Compound  Space group  Theory  Result
Ra2PmSbO6  Fm-3m  r²SCAN shifted to the HSE06 gap  direct absorption edge (α = 10 μm⁻¹) 6.32 eV; direct absorption coefficient at 589 nm 0.00 per μm; ideal solar cell efficiency η (thickness L = 0.5 μm, direct absorption) 0.0 %
C$_{12}$N$_{2}$F$_{10}$  C2/c, No. 15  r²SCAN+rVV10 shifted to the HSE06 gap  direct absorption edge (α = 10 μm⁻¹) 3.05 eV; direct absorption coefficient at 589 nm 0.00 per μm; ideal solar cell efficiency η (thickness L = 0.5 μm, direct absorption) 4.8 %
ScKFr$_{2}$Cl$_{6}$  Fm$\bar{3}$m, No. 225  r²SCAN+rVV10 shifted to the HSE06 gap  direct absorption edge (α = 10 μm⁻¹) 5.99 eV; direct absorption coefficient at 589 nm 0.00 per μm; ideal solar cell efficiency η (thickness L = 0.5 μm, direct absorption) 0.0 %
Cs4AcO4  C2/m  r²SCAN+rVV10 shifted to the HSE06 gap  direct absorption edge (α = 10 μm⁻¹) 1.25 eV; ideal solar cell efficiency η (thickness L = 0.5 μm, direct absorption) 27.2 %
AuCuRb$_{2}$Br$_{2}$Cl$_{4}$  I4/mmm, No. 139  r²SCAN+rVV10 shifted to the HSE06 gap  direct absorption edge (α = 10 μm⁻¹) 0.72 eV; ideal solar cell efficiency η (thickness L = 0.5 μm, direct absorption) 17.3 %
C$_{28}$H$_{8}$F$_{10}$S$_{4}$  P$\bar{1}$, No. 2  r²SCAN+rVV10 shifted to the HSE06 gap  direct absorption edge (α = 10 μm⁻¹) 1.97 eV; ideal solar cell efficiency η (thickness L = 0.5 μm, direct absorption) 21.9 %
PuLiFr$_{2}$Br$_{6}$  Fm$\bar{3}$m, No. 225  r²SCAN+rVV10 shifted to the HSE06 gap  direct absorption edge (α = 10 μm⁻¹) 5.84 eV; direct absorption coefficient at 589 nm 0.00 per μm; ideal solar cell efficiency η (thickness L = 0.5 μm, direct absorption) 0.3 %
ZrPbBa$_{2}$O$_{6}$  Fm$\bar{3}$m, No. 225  r²SCAN shifted to the HSE06 gap  direct absorption edge (α = 10 μm⁻¹) 4.80 eV; direct absorption coefficient at 589 nm 0.00 per μm; ideal solar cell efficiency η (thickness L = 0.5 μm, direct absorption) 0.0 %
SrBa$_{3}$O$_{4}$  Pm$\bar{3}$m, No. 221  r²SCAN shifted to the HSE06 gap  direct absorption edge (α = 10 μm⁻¹) 4.86 eV; direct absorption coefficient at 589 nm 0.00 per μm; ideal solar cell efficiency η (thickness L = 0.5 μm, direct absorption) 0.7 %
VCrRbS$_{3}$  P2$_{1}$/m, No. 11  r²SCAN shifted to the HSE06 gap  direct absorption edge (α = 10 μm⁻¹) 1.37 eV; direct absorption coefficient at 589 nm 30 per μm; ideal solar cell efficiency η (thickness L = 0.5 μm, direct absorption) 1.4 %
FeK$_{3}$F$_{6}$  Fm$\bar{3}$m, No. 225  r²SCAN+U shifted to the HSE06 gap  direct absorption edge (α = 10 μm⁻¹) 6.79 eV; direct absorption coefficient at 589 nm 0.00 per μm; ideal solar cell efficiency η (thickness L = 0.5 μm, direct absorption) 0.0 %
potassium hexachloromanganate(II)  Im$\bar{3}$m, No. 229  r²SCAN+U+rVV10 shifted to the HSE06 gap  direct absorption edge (α = 10 μm⁻¹) 6.74 eV; direct absorption coefficient at 589 nm 0.00 per μm; ideal solar cell efficiency η (thickness L = 0.5 μm, direct absorption) 0.0 %
C$_{15}$H$_{9}$BrCl$_{2}$O  P$\bar{1}$, No. 2  r²SCAN+rVV10 shifted to the HSE06 gap  direct absorption edge (α = 10 μm⁻¹) 3.11 eV; direct absorption coefficient at 589 nm 0.00 per μm; ideal solar cell efficiency η (thickness L = 0.5 μm, direct absorption) 4.5 %